Task: estimate the r²SCAN result for BiHg$_{3}$Li$_{4}$ in I4/mmm.
Answer: Hg 5d partial density of states at the Fermi level per eV per Hg atom 0.011, Bi 6s partial density of states at the Fermi level per eV per Bi atom 0.017 and Bi 6p partial density of states at the Fermi level per eV per Bi atom 0.63

Q: What does r²SCAN give for Ga$_{2}$Pt$_{9}$Nb in P4/mmm?
A: The Nb 4d partial density of states at the Fermi level per eV per Nb atom is 0.18, the Pt 5d partial density of states at the Fermi level per eV per Pt atom is 0.48, the Ga 4s partial density of states at the Fermi level per eV per Ga atom is 0.040 and the Ga 4p partial density of states at the Fermi level per eV per Ga atom is 0.092.

Task: estimate the r²SCAN result for Y$_{4}$Si$_{7}$ in C2/m.
Answer: Y 4d partial density of states at the Fermi level per eV per Y atom 0.55 and Si 3p partial density of states at the Fermi level per eV per Si atom 0.22

Q: What does r²SCAN give for YCoSiN in P4/nmm?
A: The Y 4d partial density of states at the Fermi level per eV per Y atom is 0.34, the Co 3d partial density of states at the Fermi level per eV per Co atom is 0.90, the Si 3p partial density of states at the Fermi level per eV per Si atom is 0.22 and the N 2p partial density of states at the Fermi level per eV per N atom is 0.14.